1. CsLaP4O12 [P21], with r2SCAN cell and atomic positions: DD-RSH-CAM with spin-orbit coupling theoretical VBM–CBM gap 10.14 eV
2. La10MgTi7O30 [P3]: r²SCAN main component V_zz of the EFG tensor at Mg 0.29 ×10²¹ V/m², EFG asymmetry (Mg) 0.00, magnitude of the Mg quadrupole coupling constant 1.41 MHz, highest zero-field quadrupole resonance frequency of the Mg nuclei 0.423 MHz
3. GeTeSe [P1]: r²SCAN+rVV10 shifted to the HSE06 gap theoretical absorption onset energy minus bandgap 0.16 eV, α at 589 nm (direct transitions only) 15 per μm, photovoltaic efficiency limit of a 0.5 μm film from direct optical transitions 24.5 %
4. Zn2MnSbO6 [P21/m]: r²SCAN+U max. atomic-sphere spin moment m_s 3.37 Bohr magnetons, relative energy of the lowest-lying non-altermagnetic spin structure (lowest altermagnet taken as zero) -9.5 meV per magnetic atom
5. NaSrCoH6 [F-43m]: r²SCAN rigidity modulus 27.6 GPa, elastic modulus 68.0 GPa, Poisson's ratio 0.23, mass density 3.09 g/cc, bulk modulus B 42.4 GPa, universal anisotropic index 0.01
6. MgSbF6 [R-3]: r²SCAN effective mass of electrons 2.00 m0
7. C10H14O4Pt [P-1]: HSE06+BSE lowest optically allowed excitonic transition energy 2.867 eV
8. Ag2CdI4 [I-42m]: r²SCAN+rVV10 E_f -0.44 eV/atom